Calculated properties

* wurtzite BP in P6_3mc, hexagonal: DFT (PBEsol) unit cell volume (4 atoms) 46.18 Å³
* alpha-NiS in P63/mmc: r2SCAN+D4 unit cell volume (4 atoms) 55.48 Å³
* Cd2Zn3S4Se in R3m, rhombohedral: r2SCAN+SOC unit cell volume (hexagonal axes, 30 atoms) 672.8 Å³, volume per atom 22.43 Å³
* Ni3Te4 in C2/m, monoclinic: DFT (r2SCAN) unit cell volume 284.8 Å³, number of atoms in the cell 14, volume per atom 20.34 Å³
* La5C2I9 in Iba2, orthorhombic: r2SCAN+rVV10 unit cell volume (64 atoms) 2324 Å³
* LaNi2Sn in R-3m, rhombohedral: hybrid DFT (HSE06) unit cell volume (hexagonal axes, Z = 3) 240.9 Å³
* WNiPt in Imm2, orthorhombic: DFT (r2SCAN) unit cell volume (6 atoms) 82.44 Å³
* Cr2Se3 in R-3, rhombohedral: PET-OMat-S (machine-learned potential) unit cell volume (hexagonal axes) 619.1 Å³, number of formula units Z 6
* rhombohedral Sb2Te3 in R-3m: DFT (r2SCAN) unit cell volume (hexagonal axes, Z = 3) 519.9 Å³
* BiVSe4 in Cmcm, orthorhombic: PET-OMat-S (machine-learned potential) unit cell volume 770.9 Å³, number of formula units Z 4
* GeFBr in Pmn2_1, orthorhombic: r2SCAN+rVV10+SOC unit cell volume (6 atoms) 129.3 Å³, volume per atom 21.56 Å³
* Mg2TiMnO6 in P4/mmm, tetragonal: PET-OMat-S (machine-learned potential) (remark: not the ground state) unit cell volume (Z = 1) 108.7 Å³
* Sn2CGe in P-4m2, tetragonal: rev-vdW-DF2 unit cell volume 92.06 Å³, number of atoms in the cell 4, volume per atom 23.01 Å³
* KCdP3 in P2_12_12_1, orthorhombic: DFT (r2SCAN) unit cell volume (20 atoms) 480.6 Å³, volume per atom 24.03 Å³
* CrB-type NiB: SevenNet-l3i5 (machine-learned potential) unit cell volume (Z = 4) 64.28 Å³
* YAuAl2 in Cmcm, orthorhombic: DFT (r2SCAN) unit cell volume 309.0 Å³, number of formula units Z 4
* LuPo in Fm-3m, cubic: optB88-vdW unit cell volume (Z = 4) 241.5 Å³
* half-Heusler LuPtBi: DFT (PBE) unit cell volume (Z = 4) 298.1 Å³, volume per atom 24.84 Å³
* LiCrO2 in Cmc2_1, orthorhombic: r2SCAN+U unit cell volume (Z = 8) 282.6 Å³, volume per atom 8.830 Å³
* NaOH in Pbcm: RPBE unit cell volume (12 atoms) 130.0 Å³
* Mg2BeZnTe4 in R3m: DFT (PBE) unit cell volume (hexagonal axes, 24 atoms) 723.6 Å³
* Ti2NiGa in P4/mmm, tetragonal: MACE-MPA-0 (machine-learned potential) unit cell volume (4 atoms) 57.92 Å³
* Co3Ir3Al5Ge in Cmm2, orthorhombic: DFT (PBEsol) unit cell volume 299.0 Å³, number of atoms in the cell 24, volume per atom 12.46 Å³
* Be2C3 in Pnnm, orthorhombic: DFT-LDA unit cell volume 79.04 Å³, number of atoms in the cell 10
* LaScP in I4/mmm, tetragonal: DFT (r2SCAN) unit cell volume (Z = 4) 285.1 Å³
* BaPd2Si in Pnma, orthorhombic: DFT (r2SCAN) unit cell volume 334.1 Å³, number of atoms in the cell 16, volume per atom 20.88 Å³
* Mo2C in Pbcn, orthorhombic: PET-MAD-S 1.6 (machine-learned potential) unit cell volume 149.2 Å³, number of atoms in the cell 12, volume per atom 12.44 Å³
* Fe3Cu2 in R-3m, rhombohedral: DFT (PBEsol) (remark: not the ground state) unit cell volume (hexagonal axes) 159.8 Å³, number of formula units Z 3
* NaPr(CO3)2 in Pmc21: DFT (PBE) unit cell volume 242.8 Å³, number of atoms in the cell 20
* La2(SeO3)3 in Pnma, orthorhombic: DFT (r2SCAN) unit cell volume 862.4 Å³, number of formula units Z 4, volume per atom 15.40 Å³
* L12 TiPt3 in Pm-3m: DFT (PBE) unit cell volume (Z = 1) 61.52 Å³
* Sr4CaCdP2Bi2 in P4/mmm, tetragonal: SevenNet-l3i5 (machine-learned potential) unit cell volume (10 atoms) 349.4 Å³